Computed values

r2SCAN predicts that Bi3O4F in C2 has a conduction-band effective mass at 24° from the c axis of 0.45 m0, an electron effective mass along [010] of 0.60 m0 and an electron effective mass at 15° from [101] of 2.2 m0.

r2SCAN gives Li4BaN2 in I4_1/amd, No. 141 a conduction-band effective mass parallel to the ab plane of 0.36 m0 and an effective mass of electrons along the crystallographic c axis of 0.32 m0.

r2SCAN predicts that a (110)-oriented surface of high-temperature clinoenstatite (MgSiO3) has a specific surface energy of 1.05 J m-2.

r2SCAN+rVV10 gives YAgTeSe in P2_1, No. 4 (temp. 300 K) a frequency at which the normalised accumulated lattice thermal conductivity for 100 nm crystallites reaches 50% of 34 1/cm and a frequency at which the normalised accumulated lattice thermal conductivity for 100 nm crystallites reaches 90% of 144 1/cm.